Within DFT (r2SCAN), the (11-20) surface of Co6Si2B (space group P-62m) (ending in Co over 2 Co and, on the other side, ending in 2 Co over Si2B) is found to have a mean surface excess energy per unit area of 2.33 J/m² and an isotropic part of the mean tensile surface stress of 2.2 N/m.

Within DFT (r2SCAN), the 155Gd Mössbauer spectrum of GdFe2B2 (space group I4/mmm) is found to have a gadolinium isomer shift δ_IS (rel. to source in SmPd₃ matrix) of 0.40 mm/s, an eQV_zz(Gd) of -7.49 mm/s, an EFG V_zz (Gd) of -17.0 ×10²¹ V/m² and an EFG asymmetry parameter η at the Gd site of 0.00.

Within DFT (r2SCAN), Li2MnSbSe4 (space group P2/m) is found to have a density of states at the Fermi level with spin-orbit coupling of 0.42 per eV per atom.

Within r2SCAN+rVV10, La2SbTe3 (space group P4/nmm) is found to have a shortest Sb–Sb distance of 3.16 angstrom, a shortest Te–Te distance of 3.16 angstrom and a d_NN(La–Te) of 3.27 angstrom.

Within r2SCAN+rVV10, a (011̄8)-oriented Ge₃As₂Se₆ surface (space group R3̄m, rhombohedral) (outermost layer Se, subsurface As, from the bulk band edges) is found to have a CBM depth below vacuum of 4.23 eV.

Within r2SCAN with HSE06 band edges, Y3Si5 on Cd2SeTe(110) (remark: this method failed a lab check: a barrier's change between two contacts on one III–V crystal; this method failed a lab check: a barrier's change between two nitrides or other such compounds on Si or Ge) is found to have an n-SBH of -0.375 eV and a p-SBH of 1.47 eV.

Within hybrid DFT (HSE06), a (100)-oriented Cd₃Zn₂S₃Te₂ surface (space group I4̄m2, tetragonal) (8.4 Å thick film) is found to have a computed E_g^dir of 1.860 eV.

Within DFT (r2SCAN), a (001)-oriented LaAl₄ surface (space group I4/mmm, tetragonal) (outermost layer a half-occupied layer of La, subsurface Al) is found to have an average surface stress (f_xx + f_yy)/2 (positive in tension) of 0.7 N/m.

Sr₈Rh₅ (space group Pm3̄m, cubic) was studied in DFT (r2SCAN), where its mean Bader basin volume V_Bader of Sr equals 22.1 Å^3 and its mean Bader basin volume V_Bader of Rh equals 40.9 Å^3.

GdTiSbO₆ (space group P312, trigonal) (temperature: 300) was studied in hybrid DFT (HSE06) (remark: without scattering by spins), where its maximum directional lattice thermal conductivity κ_lat at T = 300 K (BTE with HSE06 force constants) equals 7.06 W m⁻¹ K⁻¹, its average isotopically pure lattice thermal conductivity at 300 K (BTE, HSE06) equals 6.61 W m⁻¹ K⁻¹, its HSE06 lattice thermal conductivity in the a direction at 300 K from the phonon BTE equals 7.06 W m⁻¹ K⁻¹, its b-axis lattice thermal conductivity at 300 K (HSE06, phonon BTE) equals 7.06 W m⁻¹ K⁻¹ and its c-axis lattice thermal conductivity at 300 K from the Boltzmann transport equation with HSE06 equals 5.55 W m⁻¹ K⁻¹.

zincblende copper(I) bromide was studied in r2SCAN+D4, where its isotropic shear modulus equals 11.0 GPa, its E (polycrystalline average) equals 30.7 GPa, its polycrystalline Poisson's ratio ν equals 0.402, its elastic constant C11 equals 60.0 GPa, its elastic constant C12 equals 48.1 GPa and its elastic constant C13 equals 48.1 GPa. Experimentally, it has a C11 of 43.5 GPa and a C12 of 34.9 GPa.

Al₀.₅Ga₀.₅P/GaAs₀.₅P₀.₅, coherently strained to (001)-oriented Al₀.₅Ga₀.₅P was studied in HSE06 + SOC, where its electron barrier from Al₀.₅Ga₀.₅P into GaAs₀.₅P₀.₅ equals 0.293 eV, its hole barrier from Al₀.₅Ga₀.₅P into GaAs₀.₅P₀.₅ equals -0.683 eV, its computed band gap E_g of Al₀.₅Ga₀.₅P equals 2.233 eV and its computed band gap E_g of GaAs₀.₅P₀.₅ equals 1.844 eV.